[MACE-MPA-0+D3(BJ) (machine-learned potential)] CuKCs4O2S (P4/mmm, #123): cell volume (9 atoms) = 300.2 Å³
[HSE06+D3] BaSrCuMgO2SeF (P4/nmm): cell volume (Z = 2) = 252.3 Å³, volume per atom = 15.77 Å³
[r2SCAN+rVV10] AgBa8P5 (I-4, #82): cell volume = 936.9 Å³, number of atoms in the cell = 28
[MS2] TlSe-type thallium monosulfide: cell volume (Z = 8) = 418.2 Å³, volume per atom = 26.14 Å³
[PET-OMAD-S+D3(BJ) (machine-learned potential)] Zn3Cd2Se3Te2 (Cm, #8): cell volume = 516.5 Å³, number of formula units Z = 2
[r2SCAN meta-GGA] Ga2Mn2Y2Si (C2/m, #12): cell volume (Z = 2) = 255.7 Å³
[PET-OMat-S (machine-learned potential)] ZnKSb (P63/mmc, #194): cell volume = 194.4 Å³, number of formula units Z = 2
[DFT (PBEsol)] Bi3As5 (R3m): cell volume (hexagonal axes, 24 atoms) = 629.2 Å³, volume per atom = 26.22 Å³
[HSE06 hybrid DFT] lanthanum tantalum oxynitride (Fmmm, #69): cell volume (Z = 8) = 520.8 Å³, volume per atom = 13.02 Å³
[AM05] hawleyite (cadmium sulfide): cell volume (8 atoms) = 202.6 Å³
[MACE-MPA-0 (machine-learned potential)] In2PdIrMg4 (P-6m2, #187): cell volume = 160.5 Å³, number of formula units Z = 1
[r2SCAN meta-GGA] La2Ni3Cu (Fmmm): cell volume (Z = 8) = 934.6 Å³
[PET-OMat-S (machine-learned potential)] Mo2WTiSi8 (Pmmm, #47): cell volume = 164.7 Å³, number of atoms in the cell = 12, volume per atom = 13.72 Å³
[DFT (PBEsol)] Mg4S2SeTe (P3m1, #156): cell volume = 206.9 Å³, number of formula units Z = 1, volume per atom = 25.87 Å³
[r2SCAN+rVV10] SnCo2Ti2Te (P-4m2, #115): cell volume (Z = 1) = 99.72 Å³
[PET-MAD-S 1.6 (machine-learned potential)] ZnLi2Cl2Br2 (Cmmm, #65): cell volume = 292.8 Å³, number of atoms in the cell = 14
[r2SCAN+rVV10] MgZn4Te5 (I-4): cell volume = 582.2 Å³, number of formula units Z = 2, volume per atom = 29.11 Å³
[PET-OMat-S (machine-learned potential)] W2CoRh (Pmm2): cell volume (Z = 1) = 56.51 Å³, volume per atom = 14.13 Å³
[r2SCAN+U] Ta2Fe2LaSr3O12 (P1, #1): cell volume = 255.0 Å³, number of atoms in the cell = 20
[r2SCAN meta-GGA] LiCsSeO4 (F-43m, #216): cell volume (28 atoms) = 539.7 Å³, volume per atom = 19.28 Å³
[r2SCAN+U] palladium dioxide (Pbcn, #60): cell volume = 125.4 Å³, number of formula units Z = 4
[r2SCAN+rVV10] spinel cadmium chromium selenide: cell volume (Z = 8) = 1247 Å³
[MACE-MPA-0 (machine-learned potential)] Ga (Im-3m): cell volume (2 atoms) = 38.11 Å³
[PBE+D3(BJ)] tetragonal tin monoxide: cell volume (4 atoms) = 69.93 Å³
[DFT (PBEsol)] ordered Ta0.5Nb0.5As0.5Sb0.5 (Pc, #7): cell volume (8 atoms) = 151.5 Å³
[rev-vdW-DF2] PdAu (P3m1, #156): cell volume = 65.52 Å³, number of formula units Z = 2
[r2SCAN meta-GGA] Au2Pd (I4/mmm, #139): cell volume (Z = 2) = 99.66 Å³
[r2SCAN+rVV10] CrSbF6 (R-3): cell volume (hexagonal axes) = 326.1 Å³, number of atoms in the cell = 24, volume per atom = 13.59 Å³
[WC] VTeF2 (P4/mmm, #123) (remark: not the ground state): cell volume = 77.14 Å³, number of formula units Z = 1
[DFT (PBE)] SnGeSi2O8 (Pm): cell volume (12 atoms) = 114.4 Å³
[r2SCAN meta-GGA] WBiO4 (Cmcm, #63): cell volume (24 atoms) = 326.6 Å³, volume per atom = 13.61 Å³
[PET-MAD-S 1.6 (machine-learned potential)] NbTaRb2O6 (Imm2, #44): cell volume = 271.5 Å³, number of formula units Z = 2